First-principles data

HoMoO4F [P21/c], at 600 K / r²SCAN / median mean free path (MFP) of heat-conducting phonons 9.5 nm / thermal-conductivity-weighted median phonon group velocity 2.4 km/s / median phonon lifetime (heat-carrying modes) 3.8 ps
MgBeSn2As4 (magnesium beryllium tin arsenide) [I-4, No. 82], at 600 K / r²SCAN+rVV10 / median mean free path (MFP) of heat-conducting phonons 92 nm / thermal-conductivity-weighted median phonon group velocity 2.2 km/s / median phonon lifetime (heat-carrying modes) 37 ps
ilmenite CdTiO3, at 600 K / r²SCAN / median mean free path (MFP) of heat-conducting phonons 22 nm / thermal-conductivity-weighted median phonon group velocity 3.3 km/s / median phonon lifetime (heat-carrying modes) 6.2 ps
YBS3 [P21/c], at 600 K / r²SCAN / median mean free path (MFP) of heat-conducting phonons 13 nm / thermal-conductivity-weighted median phonon group velocity 2.9 km/s / median phonon lifetime (heat-carrying modes) 4.1 ps
Cd3BeTe4 (cadmium beryllium telluride) [P-43m, No. 215], at 300 K / r²SCAN+rVV10 / median mean free path (MFP) of heat-conducting phonons 70 nm / thermal-conductivity-weighted median phonon group velocity 1.6 km/s / median phonon lifetime (heat-carrying modes) 43 ps
trirutile Ta2VO6, at 300 K / r²SCAN+U / median mean free path (MFP) of heat-conducting phonons 35 nm / thermal-conductivity-weighted median phonon group velocity 2.9 km/s / median phonon lifetime (heat-carrying modes) 11 ps
Li5ReN4 (lithium rhenium nitride) [Pmmn, No. 59], at 600 K / r²SCAN / median mean free path (MFP) of heat-conducting phonons 21 nm / thermal-conductivity-weighted median phonon group velocity 3.1 km/s / median phonon lifetime (heat-carrying modes) 6.3 ps
MgHgS2 [P3m1], at 300 K / r²SCAN / median mean free path (MFP) of heat-conducting phonons 14 nm / thermal-conductivity-weighted median phonon group velocity 2.8 km/s / median phonon lifetime (heat-carrying modes) 4.6 ps